DFT results

formula & symmetry & theory & enthalpy of mixing ΔH_mix from the F4̄3m end members CdS and CdSe [meV/atom] \\
\hline
Cd2SeS & P-4m2 & Stillinger-Weber (force field) & 5.056 \\